Computed values

Co5Ni6Rh (Cmmm) was studied in r2SCAN, where its volume equals 11.0 Å³ per atom.
Hole-type charge carriers in Nb₄Ca₅O₁₅ (P-3m1) was studied in r2SCAN + SOC, where its Seebeck coefficient at 900 K (doping 1e+18 per cm³) equals 840 μV/K, its Seebeck coefficient at 900 K (doping 1e+19 per cm³) equals 641 μV/K, its Seebeck coefficient at 900 K (doping 1e+20 per cm³) equals 443 μV/K and its Seebeck coefficient at 900 K (doping 1e+21 per cm³) equals 246 μV/K.
ordered Mg₀.₂Zn₀.₈S₀.₈Se₀.₂ (Imm2) was studied in optPBE-vdW, where its formation energy equals -1.02 eV per atom.
Within r2SCAN, Ga₄Ru₂NiY (R-3m) is found to have an elastic constant (C11) of 250 GPa, an elastic constant (C12) of 114 GPa, an elastic constant (C13) of 81.5 GPa, an elastic constant (C33) of 158 GPa, an elastic constant (C44) of 60.6 GPa and an elastic constant (C14) of -32.3 GPa.
P4/mcc TaTe₄(100)/P2/c LuTaO₄(11-1) was studied in r2SCAN+rVV10, where its shortest distance across equals 3.00 Å and its interface dipole equals -0.72 eV.
Within PBEsol, Cu₂Ta₃ (I4/mmm) is found to have a density of states within about 0.4 eV of the Fermi level of 0.555 states/eV per atom, a shear modulus (Hill average) of 72.26 GPa, a Young's modulus (Hill average) of 193.2 GPa, an elastic constant C11 of 256.8 GPa, an elastic constant C12 of 183.1 GPa and an elastic constant C13 of 149.2 GPa.
USc₃K₃S₈ (R-3m) was studied in r2SCAN+rVV10, where its sizes of spin moments (with spin-orbit coupling, U) equals 1.73 μB.
Within r2SCAN+rVV10, C6H6CuIN2O (P21/c) is found to have an energy above hull of 186 meV/atom, a cohesive energy of 4.80 eV/atom, a density of 2.52 g/cm³ and a formation energy with spin-orbit coupling of -0.191 eV/atom.
Within r2SCAN+U, VIn₂F₆ (P2₁/c) is found to have an energy above hull of 95 meV/atom and a density of 4.26 g/cm³.
Within r2SCAN, B4CO4 (I-4) is found to have a hole mass (in the ab plane) of 3.8 m_e and a hole mass (along c) of 1.4 m_e.
Within r2SCAN, Al₉Ga₆ZrLi₄ (R-3m) is found to have a magnetic moment of 0.00 μB per atom.
Within r2SCAN, MgHfN2 (I41/amd) (at 600 K) is found to have a frequency below which heat is carried (50%) of 62 cm-1 and a frequency below which heat is carried (90%) of 333 cm-1.
ordered Ga₀.₇₅Al₀.₂₅N (Amm2) (-1.5% [001] uniaxial strain) was studied in PBEsol on HSE06 bands + SOC, where its electron mobility at 300 K (mean over directions) equals 1613 cm²/(V s), its electron mobility at 300 K (along the stress) equals 1584 cm²/(V s), its electron mobility at 300 K (across the stress, on average) equals 1628 cm²/(V s), its hole mobility at 300 K (mean over directions) equals 74.79 cm²/(V s), its hole mobility at 300 K (along the stress) equals 81.55 cm²/(V s) and its hole mobility at 300 K (across the stress, on average) equals 71.42 cm²/(V s). When Ga0.75Al0.25N (alloy, amorphous) is measured, the electron mobility is 63.1 cm²/(V s) (film, 4.6e+10 carriers per cm³, Hall mobility, undoped, pulsed laser deposited).
a (001)-oriented FeCaPN surface (P4/nmm) (outermost layer CaN, subsurface P) was studied in r2SCAN, where its moment within spheres of topmost atoms (Fe) equals 1.52 μB.
In₄RuLa (Cmcm) was studied in r2SCAN, where its resistivity times mean free path along worst axis equals 32.3 ×10⁻¹⁶ Ω m².
Within r2SCAN, Nb₂Li₁₆ON₈ (R-3) is found to have a rms displacement at 298 K (Li, c) of 0.107 Å, a rms displacement at 298 K (Li, perpendicular to c) of 0.107 Å, a rms displacement at 298 K (Nb, c) of 0.059 Å, a rms displacement at 298 K (Nb, perpendicular to c) of 0.057 Å, a rms displacement at 298 K (O, c) of 0.075 Å and a rms displacement at 298 K (O, perpendicular to c) of 0.078 Å.
Within r2SCAN, CrNa₂KH₆ (P2₁/c) is found to have an electron mass (along b) of 0.48 m_e, an electron mass (along a) of 0.89 m_e and an electron mass (normal to the ab plane) of 1.3 m_e.
AlAg₄ (P2₁3) was studied in r2SCAN, where its permittivity at 633 nm (ε1) equals -15 and its permittivity at 633 nm (ε2) equals 23.
Hole-type charge carriers in NaBC₆H₃F₅ (P2₁) was studied in HSE06 + SOC, where its Seebeck coefficient at 300 K (doping 1e+18 per cm³) equals 723 μV/K, its Seebeck coefficient at 300 K (doping 1e+19 per cm³) equals 525 μV/K, its Seebeck coefficient at 300 K (doping 1e+20 per cm³) equals 329 μV/K and its Seebeck coefficient at 300 K (doping 1e+21 per cm³) equals 147 μV/K.
Within r2SCAN, GaAg₂Ca₄ (R-3m) is found to have a colour CIELAB (L*) of 85, a colour CIELAB (a*) of 0.00, a colour CIELAB (b*) of 19 and a colour CIELAB (C*) of 19.
Within r2SCAN+rVV10, BiMgBa₂Sb (Cmc2₁) (T/K = 300) is found to have a cubic forces at classical thermal displacements percent of harmonic of 19, a four phonon percent of heat carrying phonons scattering of 7 and a tunnelling percent of conductivity of 4.
spinel magnesium orthosilicate was studied in r2SCAN, where its highest mode slope equals 4.6 cm-1/GPa, its highest mode Gruneisen parameter equals 1.06, its least Gruneisen parameter of modes from 50 cm-1 equals 0.71 and its bulk modulus equals 192 GPa. Measurements on it find a bulk modulus of 185 GPa (ringwoodite, 298 K, adiabatic).
Within r2SCAN, SnPt₂Mg₈ (C2/m) is found to have an absorption of a small sphere in water (400 to 700 nm) of 16 μm²/μm³ and an absorption of a small sphere in water (700 to 1350 nm) of 4.2 μm²/μm³.
the CaHfO₃/KTaO₃ heterojunction grown on KTaO₃(001) was studied in a dielectric-dependent hybrid + SOC, where its hole barrier from the first layer into the second equals -0.260 eV, its calculated first layer's gap equals 6.70 eV and its calculated second layer's gap equals 3.77 eV.
Within r2SCAN with HSE06 band edges, C at the P position in ordered HgGeAs₀.₅P₁.₅ (C2) (2b (0 0.27 0.5), allowed μi giving the lowest defect E_form) is found to have a formation energy with Fermi level at valence band top (charge 0) of 2.88 eV and a formation energy with Fermi level at valence band top (charge -1) of 2.89 eV.
Within r2SCAN+rVV10 shifted to the HSE06 gap, Sm₂NdK₃Se₆ (C2/m) is found to have a refractive index at 589 nm (perpendicular to the ab plane) of 2.32, a refractive index at 589 nm (along b) of 2.51 and a refractive index at 589 nm (along a) of 2.51.
Cr2GeS4 (Fd-3m) was studied in r2SCAN, where its field gradient Vzz (Cr) equals -1.24 ×10²¹ V/m², its field gradient's asymmetry (Cr) equals 0.00, its quadrupole coupling size (Cr) equals 4.49 MHz, its highest NQR line (Cr) equals 2.25 MHz, its field gradient Vzz (Ge) equals 0.00 ×10²¹ V/m² and its field gradient Vzz (S) equals 6.85 ×10²¹ V/m².
Within PBEsol, Cd₄BeSeS₄ (P1) is found to have a volume of 22.8 Å³ per atom.
Within r2SCAN, ZnNi₃Ca₄ (Pmm2) is found to have a resistivity times mean free path along worst axis of 53.3 ×10⁻¹⁶ Ω m².
ordered In₀.₅Ga₀.₅As₀.₂₅Sb₀.₇₅ (Pmm2) was studied in r2SCAN, where its lowest optical phonon at the zone centre (negative if imaginary) equals 41.47 cm⁻¹.
wurtzite gallium nitride (P6₃mc) ([1-100], [11-20] shear strain component = +4.5%) was studied in Stillinger-Weber (force field), where its energy relative to the unstrained cell equals 7.725 meV/atom and its shear stress equals 4.798 GPa.
Within r2SCAN+U, In₃MnNa₃O₈ (R-3m) is found to have a hole mass (in the ab plane) of 2.6 m_e.